* Cs3Sb2Br9 (P-3m1): B3LYP unit cell volume 606.2 Å³, number of formula units Z 1
* orthorhombic Lu2ZnSi2 (Immm, #71): PET-OMat-S (machine-learned potential) unit cell volume 191.3 Å³, number of atoms in the cell 10